Calculated properties

Compound	Space group	Method	Vzz at the Mn nucleus [×10²¹ V/m²]	EFG asymmetry (Mn)	abs(CQ) for Mn [MHz]	Maximum manganese nuclear quadrupole resonance (NQR) frequency [MHz]	Vzz at the Nb nucleus [×10²¹ V/m²]	EFG asymmetry (Nb)
MoNbMnO6	P42nm, #102	r²SCAN+U	-4.54	0.51	36.3	10.4	-10.9	0.79